Computed values

KZnAs (P6_3/mmc) was studied in HSE06 + SOC, where its equilibrium electron-hole pair density of the undoped crystal at 600 K equals 1.4e+14 cm⁻³ and its equilibrium electron-hole pair density of the undoped crystal at 900 K equals 1.3e+16 cm⁻³. YMoN3 (Ama2) was studied in r2SCAN + SOC (remark: The undoped crystal's own electrons and holes change the coefficient by 10 μV/K or more up to 10¹⁸ per cm³ at 900 K, and the second set's often at heavier doping and lower temperature too. Those values hang on the gap, and on giving electrons and holes the same relaxation time. r2SCAN usually makes a gap too narrow. HSE06 gives these bands a gap of 1.98 eV), where its equilibrium electron-hole pair density of the undoped crystal at 600 K equals 1.3e+15 cm⁻³ and its equilibrium electron-hole pair density of the undoped crystal at 900 K equals 1.4e+17 cm⁻³. LaYS2F2 (P4mm) was studied in r2SCAN + SOC, where its equilibrium electron-hole pair density of the undoped crystal at 900 K equals 2.3e+15 cm⁻³. Within r2SCAN + SOC, zinc blende aluminum arsenide is found to have an equilibrium electron-hole pair density of the undoped crystal at 900 K of 2e+15 cm⁻³. Within HSE06 + SOC, SiAs2Te4 (R-3m) is found to have an equilibrium electron-hole pair density of the undoped crystal at 300 K of 3.6e+18 cm⁻³, an equilibrium electron-hole pair density of the undoped crystal at 600 K of 2.3e+19 cm⁻³ and an equilibrium electron-hole pair density of the undoped crystal at 900 K of 6.8e+19 cm⁻³. AsTeSe (C2/m) was studied in HSE06 + SOC, where its equilibrium electron-hole pair density of the undoped crystal at 300 K equals 6.4e+14 cm⁻³, its equilibrium electron-hole pair density of the undoped crystal at 600 K equals 2e+17 cm⁻³ and its equilibrium electron-hole pair density of the undoped crystal at 900 K equals 2.5e+18 cm⁻³. LiAsSe2 (Cc) was studied in r2SCAN + SOC (remark: The undoped crystal's own electrons and holes change the coefficient by 10 μV/K or more up to 10¹⁹ per cm³ at 900 K, and the second set's often at heavier doping and lower temperature too. Those values, of which some even have their sign reversed, hang on the gap, and on giving electrons and holes the same relaxation time. r2SCAN usually makes a gap too narrow. HSE06 gives these bands a gap of 1.21 eV), where its equilibrium electron-hole pair density of the undoped crystal at 600 K equals 2.5e+16 cm⁻³ and its equilibrium electron-hole pair density of the undoped crystal at 900 K equals 9.3e+17 cm⁻³. Within r2SCAN + SOC, Cu2SnSe2S (Cmc2_1) (remark: The undoped crystal's own electrons and holes change the coefficient by 10 μV/K or more up to 10¹⁹ per cm³ at 300 K, up to 10²⁰ at 600 K and up to 10²⁰ at 900 K, and the second set's often at heavier doping and lower temperature too. Those values, of which some even have their sign reversed, hang on the gap, and on giving electrons and holes the same relaxation time. r2SCAN usually makes a gap too narrow. HSE06 gives these bands a gap of 0.43 eV) is found to have an equilibrium electron-hole pair density of the undoped crystal at 300 K of 2.7e+18 cm⁻³, an equilibrium electron-hole pair density of the undoped crystal at 600 K of 1.4e+19 cm⁻³ and an equilibrium electron-hole pair density of the undoped crystal at 900 K of 5.2e+19 cm⁻³. TiSb2 (titanium diantimonide) (I4/mcm) was studied in r2SCAN + SOC (remark: The undoped crystal's own electrons and holes change the coefficient by 10 μV/K or more up to 10²¹ per cm³ at 300 K, up to 10²¹ at 600 K and up to 10²¹ at 900 K, and the second set's often at heavier doping and lower temperature too. Those values, of which some even have their sign reversed, hang on the overlap, and on giving electrons and holes the same relaxation time. HSE06 gives these bands no gap), where its equilibrium electron-hole pair density of the undoped crystal at 300 K equals 3.5e+20 cm⁻³, its equilibrium electron-hole pair density of the undoped crystal at 600 K equals 4.7e+20 cm⁻³ and its equilibrium electron-hole pair density of the undoped crystal at 900 K equals 6.7e+20 cm⁻³. In2GeSe4 (C2/m) was studied in HSE06 + SOC, where its equilibrium electron-hole pair density of the undoped crystal at 300 K equals 3.3e+14 cm⁻³, its equilibrium electron-hole pair density of the undoped crystal at 600 K equals 2.6e+17 cm⁻³ and its equilibrium electron-hole pair density of the undoped crystal at 900 K equals 3.3e+18 cm⁻³. Within r2SCAN + SOC, half-Heusler TaRuSb (remark: The undoped crystal's own electrons and holes change the coefficient by 10 μV/K or more up to 10¹⁹ per cm³ at 900 K, and the second set's often at heavier doping and lower temperature too. Those values hang on the gap, and on giving electrons and holes the same relaxation time. HSE06 gives these bands a gap of 1.27 eV) is found to have an equilibrium electron-hole pair density of the undoped crystal at 600 K of 3.4e+16 cm⁻³ and an equilibrium electron-hole pair density of the undoped crystal at 900 K of 1e+18 cm⁻³. Sr2AgBi (Fm-3m) was studied in HSE06 + SOC, where its equilibrium electron-hole pair density of the undoped crystal at 300 K equals 5e+18 cm⁻³, its equilibrium electron-hole pair density of the undoped crystal at 600 K equals 2.6e+19 cm⁻³ and its equilibrium electron-hole pair density of the undoped crystal at 900 K equals 6.9e+19 cm⁻³. Within HSE06 + SOC, pyrite-type silicon diarsenide is found to have an equilibrium electron-hole pair density of the undoped crystal at 300 K of 7.9e+20 cm⁻³, an equilibrium electron-hole pair density of the undoped crystal at 600 K of 8.1e+20 cm⁻³ and an equilibrium electron-hole pair density of the undoped crystal at 900 K of 8.4e+20 cm⁻³. Within r2SCAN + SOC, La2Cu2O2SeS (P4mm) is found to have an equilibrium electron-hole pair density of the undoped crystal at 900 K of 1.4e+15 cm⁻³. Sr2ZnBiP (P2_1/m) was studied in r2SCAN + SOC (remark: The undoped crystal's own electrons and holes change the coefficient by 10 μV/K or more up to 10¹⁸ per cm³ at 600 K and up to 10¹⁹ at 900 K, and the second set's often at heavier doping and lower temperature too. Those values hang on the gap, and on giving electrons and holes the same relaxation time. r2SCAN usually makes a gap too narrow), where its equilibrium electron-hole pair density of the undoped crystal at 300 K equals 2e+15 cm⁻³, its equilibrium electron-hole pair density of the undoped crystal at 600 K equals 5.5e+17 cm⁻³ and its equilibrium electron-hole pair density of the undoped crystal at 900 K equals 4.9e+18 cm⁻³. Cu2CrS4 (I-42m) was studied in r2SCAN + SOC (remark: The undoped crystal's own electrons and holes change the coefficient by 10 μV/K or more up to 10¹⁹ per cm³ at 600 K and up to 10²⁰ at 900 K, and the second set's often at heavier doping and lower temperature too. Those values hang on the gap, and on giving electrons and holes the same relaxation time. r2SCAN usually makes a gap too narrow. HSE06 gives these bands a gap of 1.15 eV), where its equilibrium electron-hole pair density of the undoped crystal at 300 K equals 4.9e+16 cm⁻³, its equilibrium electron-hole pair density of the undoped crystal at 600 K equals 7e+18 cm⁻³ and its equilibrium electron-hole pair density of the undoped crystal at 900 K equals 5.2e+19 cm⁻³. Within HSE06 + SOC, CaAu2SnSe4 (I222) is found to have an equilibrium electron-hole pair density of the undoped crystal at 900 K of 1.1e+15 cm⁻³. Sr2BiGaO6 (I4/m) was studied in r2SCAN + SOC (remark: The undoped crystal's own electrons and holes change the coefficient by 10 μV/K or more up to 10¹⁹ per cm³ at 900 K, and the second set's often at heavier doping and lower temperature too. Those values hang on the gap, and on giving electrons and holes the same relaxation time. r2SCAN usually makes a gap too narrow. HSE06 gives these bands a gap of 1.80 eV), where its equilibrium electron-hole pair density of the undoped crystal at 600 K equals 8.1e+15 cm⁻³ and its equilibrium electron-hole pair density of the undoped crystal at 900 K equals 3.9e+17 cm⁻³.